formula	symmetry	theory	remark	result
tetragonal ordered Mg0.5Hg0.5SnP2	I-4, #82	r2SCAN	-	volume of the unit cell (16 atoms) 403.4 Å³
cubic LiZrRuBi	F-43m, #216	r2SCAN	-	volume of the unit cell 279.5 Å³; number of atoms in the cell 16; volume per atom 17.47 Å³
tetragonal Pb2LaBiO6	P4/mmm, #123	PBE	-	volume of the unit cell (Z = 1) 175.6 Å³
rhombohedral boron subphosphide	R-3m, #166	vdW-DF2	-	volume of the unit cell (hexagonal axes, Z = 6) 375.9 Å³
monoclinic MgZnMo2O8	P2, #3	PET-OMat-S (machine-learned potential)	-	volume of the unit cell 135.4 Å³; number of formula units Z 1; volume per atom 11.29 Å³
NiRh14	P42/mnm	r2SCAN	-	volume of the unit cell 423.3 Å³; number of atoms in the cell 30; volume per atom 14.11 Å³
hexagonal platinum monogermanide	P6_3/mmc, #194	SevenNet-0 (machine-learned potential)	-	volume of the unit cell 71.50 Å³; number of formula units Z 2; volume per atom 17.87 Å³
NaBiO2	R-3m	SevenNet-0+D3(BJ) (machine-learned potential)	-	volume of the unit cell (hexagonal axes) 179.1 Å³; number of atoms in the cell 12
cubic ScRhNiIn	F-43m, #216	HISS	-	volume of the unit cell (16 atoms) 251.5 Å³; volume per atom 15.72 Å³
orthorhombic indium monosulfide	Pnnm, #58	rSCAN	doubtful: it relaxed to a cell whose proportions differ from the given one's by over 8%	volume of the unit cell (Z = 4) 198.4 Å³; volume per atom 24.80 Å³
tetragonal Ba2CuAl7	P-4m2, #115	SevenNet-0 (machine-learned potential)	-	volume of the unit cell 231.8 Å³; number of formula units Z 1
orthorhombic ordered Sr0.75Ca0.25O	Cmmm, #65	MACE-MPA-0 (machine-learned potential)	-	volume of the unit cell (16 atoms) 267.5 Å³; volume per atom 16.72 Å³
orthorhombic ZrGe2O6	C222, #21	MACE-MPA-0 (machine-learned potential)	-	volume of the unit cell (Z = 2) 358.2 Å³; volume per atom 19.90 Å³
Cd3Hg3S3TeSe2	P31m	PBE	-	volume of the unit cell 350.9 Å³; number of formula units Z 1
tetragonal RbNaMoO4	I-4, #82	r2SCAN	-	volume of the unit cell (Z = 2) 279.9 Å³
trigonal MgZn2O3	P3m1, #156	rigid-ion Morse (force field)	-	volume of the unit cell (Z = 1) 70.82 Å³
tetragonal Ir2HgGa	P4_2/mmc, #131	MS-B86bl	-	volume of the unit cell 246.4 Å³; number of atoms in the cell 16
orthorhombic strontium hafnate	Pnma, #62	PBEsol	-	volume of the unit cell 268.3 Å³; number of formula units Z 4; volume per atom 13.42 Å³
monoclinic Mn2Fe3Co2Pt	C2/m, #12	PET-OMat-S (machine-learned potential)	-	volume of the unit cell 200.9 Å³; number of atoms in the cell 16
orthorhombic Y2ScInN4	Cmmm, #65	PET-MAD-S 1.6+D3(BJ) (machine-learned potential)	-	volume of the unit cell 212.8 Å³; number of formula units Z 2; volume per atom 13.30 Å³
tetragonal Pb2HfNbO6	P4/mmm, #123	PBEsol	-	volume of the unit cell 135.2 Å³; number of formula units Z 1
tetragonal CaNiCuSi2	I-4m2, #119	SCAN	-	volume of the unit cell (10 atoms) 154.1 Å³
cubic AlIn3Te4	Pm-3m, #221	PBEsol+D3(BJ)	-	volume of the unit cell 214.8 Å³; number of formula units Z 1
rhombohedral ordered GaP0.6As0.4	R3m, #160	MACE-MPA-0 (machine-learned potential)	-	volume of the unit cell (hexagonal axes) 658.5 Å³; number of atoms in the cell 30; volume per atom 21.95 Å³